According to r2SCAN+U, melilite-type FeBa2Ge2O7 has a mean Bader basin volume (Ba) of 25.2 Å³, a mean Bader basin volume (Fe) of 12.9 Å³, a mean Bader basin volume (Ge) of 8.4 Å³ and a mean Bader basin volume (O) of 16.9 Å³.
At the r2SCAN level, Na2Pb2C3O9 in Amm2, #38 shows a field gradient Vzz (Pb) of 3.25 ×10²¹ V/m² and a field gradient's asymmetry (Pb) of 0.55.
At the r2SCAN level, MoScAgO5 in P212121, #19 shows a theoretical band gap of 2.38 eV.
According to r2SCAN, CuNi5Co2 in Immm, #71 has a field gradient Vzz (Co) of 3.31 ×10²¹ V/m², a field gradient's asymmetry (Co) of 0.02, a quadrupole coupling size (Co) of 33.6 MHz, a highest NQR line (Co) of 7.21 MHz, a field gradient Vzz (Cu) of -1.34 ×10²¹ V/m² and a field gradient's asymmetry (Cu) of 0.27.
At the r2SCAN+U level, YNMO in P21/c, #14 shows a vibrational free energy (50 K) of 66 meV/atom, a vibrational free energy (100 K) of 65 meV/atom, a vibrational free energy (200 K) of 58 meV/atom, a vibrational free energy (298 K) of 43 meV/atom, a vibrational free energy (600 K) of -39 meV/atom and a vibrational free energy (1000 K) of -202 meV/atom.
At the r2SCAN with spin–orbit coupling level, p-type carriers in cobalt phosphoselenide in P21/c, #14 (remark: The undoped crystal's own electrons and holes change the coefficient by 10 μV/K or more up to 10¹⁹ per cm³ at 600 K and up to 10²⁰ at 900 K, and the second set's often at heavier doping and lower temperature too. Those values hang on the gap, and on giving electrons and holes the same relaxation time. r2SCAN usually makes a gap too narrow. HSE06 gives these bands a gap of 0.92 eV) shows a highest power factor over relaxation time (300 K) of 5.6 ×10¹⁰ W/(m K² s), a highest power factor over relaxation time (600 K) of 15 ×10¹⁰ W/(m K² s) and a highest power factor over relaxation time (900 K) of 25 ×10¹⁰ W/(m K² s).
According to r2SCAN+rVV10, LuFrSe2 in R-3m, #166 has a volume of 31.4 Å³/atom.
At the PET-MAD-S 1.6+D3(BJ) (machine-learned potential) level, a sheet of YBr3 in R-3 (3 layers) shows a cleavage energy of 0.19 J/m2.